Calculated properties

hybrid DFT (HSE06) predicts that Cd1 Cu3 O12 Ti4 [Im-3, No. 204] (on the r2SCAN+U structure) (remark: on the structure from r²SCAN+U, of the electrons alone, at long wavelengths) has a real part of the refractive index of 2.45 and a linear birefringence of 0.000. DFT (r2SCAN) predicts that Ga1 Hf1 Zn1 [P-6m2, No. 187] has a small-sphere absorption in water over the 400–700 nm range of 12 μm²/μm³ and a small-sphere absorption in water over the 700–1350 nm range of 4.9 μm²/μm³. PBEsol+DMFT gives delafossite CuAlO2 [R-3m, No. 166] (-1% uniaxial strain along [0001]) a largest lasting magnetic moment of any d shell in the paramagnetic regime of 0.007 μ_B and a largest instantaneous d-electron local moment of 0.369 μ_B. r2SCAN+rVV10 predicts that Au1 P2 Sr2 [C2/m, No. 12] has a nearest-neighbour spacing d(P–P) of 2.25 Å, a nearest-neighbour bond length d(Au–P) of 2.46 Å and a nearest-neighbour bond length d(Sr–P) of 3.05 Å. DFT (r2SCAN) gives Cs1 Mg2 Pb2 Rb3 [Pm, No. 6] (at 300 K) a median mean free path (MFP) of heat-conducting phonons of 8.9 nm, a thermal-conductivity-weighted median phonon group velocity of 1.3 km s⁻¹ and a median lifetime of heat-carrying phonons of 7.0 ps. r2SCAN+rVV10 predicts that amorphous Ge37Te30S19Se14 (remark: a learned potential made the glass) has an isochoric specific heat capacity from harmonic phonons at 500 K of 0.296 J/(g K) and an isochoric specific heat capacity from harmonic phonons at 600 K of 0.298 J/(g K). DFT (r2SCAN) predicts that As4 Ge1 Y5 [I4/m, No. 87] has a ρ × λ (worst axis) of 37.9 ×10⁻¹⁶ Ω m². r2SCAN+rVV10 gives Ni2P2Se3S3 [P1] a formation energy per atom of -0.35 eV atom⁻¹. DFT (r2SCAN) predicts that Cs2 F6 Po1 [P-3m1, No. 164] has a K0 of 23 GPa. DFT (r2SCAN) gives Ba20 Ga5 O44 Rh7 [Pm, No. 6] a 5p-projected electron count per Ba site in the occupied bands of 5.9, a barium 5p band centre (filled states only, Fermi level at zero) of -11.60 eV, a 4s-projected electron count per Ga site in the occupied bands of 0.5, a gallium 4s band centre (filled states only, Fermi level at zero) of -6.07 eV, a 4p-projected electron count per Ga site in the occupied bands of 0.8 and a gallium 4p band centre (filled states only, Fermi level at zero) of -3.79 eV. DFT (r2SCAN) predicts that Ge4 La1 Ni2 Y1 [Amm2, No. 38] has a 44 component of the elastic stiffness tensor in Voigt notation of 58.6 GPa, a 55 component of the elastic stiffness tensor in Voigt notation of 65.0 GPa and a 66 component of the elastic stiffness tensor in Voigt notation of 50.9 GPa. r2SCAN+rVV10 predicts that In2 Te6 Zn3 [R3, No. 146] has a calculated min. direct gap of 1.21 eV and a calculated band gap including spin-orbit coupling of 0.94 eV. r2SCAN+SOC predicts that Li1 Lu1 P2 S6 [C2/c, No. 15] has a valence-band spin splitting of 0.00 meV, a linear-in-k valence-band spin-splitting parameter of 0.00 eV Å, a spin-orbit-induced spin splitting in the conduction band of 0.00 meV and a k-linear conduction-band spin-splitting coefficient of 0.00 eV Å. r2SCAN+U gives ZnFeGe2O6 [C2/c] an average iron spin moment with its induced spin polarisation included of 4 μ_B. r2SCAN+rVV10 predicts that Ga on the Cu site in stannite Cu2HgSiTe4 (1 in 8) (remark: doubtful) has a ΔE_sub of 1.29 eV. hybrid DFT (HSE06) gives an Al–Hf defect pair (Al_La–Hf_La) in A-La2O3 a binding energy of the complex (energy cost of separating the pair) for EF at midgap of 0.34 eV and a binding energy of the complex (energy cost of separating the pair) for EF at the CBM of 0.05 eV.